DFT results

Y3IrO (space group Cmcm) / r2SCAN / interband ε2 (0.5 eV): 64 / interband ε2 (0.75 eV): 26 / interband ε2 (1 eV): 22 / interband ε2 (1.25 eV): 20 / interband ε2 (1.5 eV): 18 / interband ε2 (2 eV): 11
Mn3Fe3Ge2 (space group P-6m2) / r2SCAN / interband ε2 (0.5 eV): 59 / interband ε2 (0.75 eV): 46 / interband ε2 (1 eV): 37 / interband ε2 (1.25 eV): 30 / interband ε2 (1.5 eV): 26 / interband ε2 (2 eV): 23
La2CuZn (space group P4/mmm) / r2SCAN / interband ε2 (3 eV): 8.5 / interband ε2 (5 eV): 6.3
CoRh2Ir (space group I-4m2) / r2SCAN / interband ε2 (0.5 eV): 132 / interband ε2 (0.75 eV): 89 / interband ε2 (1 eV): 75 / interband ε2 (1.25 eV): 69 / interband ε2 (1.5 eV): 64 / interband ε2 (2 eV): 45
ScZr2Pd9 (space group P4/mmm) / r2SCAN / interband ε2 (0.5 eV): 1.8 / interband ε2 (0.75 eV): 4.3 / interband ε2 (1 eV): 1.3 / interband ε2 (1.25 eV): 4.5 / interband ε2 (1.5 eV): 15 / interband ε2 (2 eV): 41
SrCa2Si6 (space group C2/m) / r2SCAN / interband ε2 (3 eV): 14 / interband ε2 (5 eV): 8.8
SrNi4GeP2 (space group P4/mmm) / r2SCAN / interband ε2 (3 eV): 5.9 / interband ε2 (5 eV): 7.2
Zn5Al4 (space group I4/mmm) / r2SCAN / interband ε2 (3 eV): 9.9 / interband ε2 (5 eV): 1.5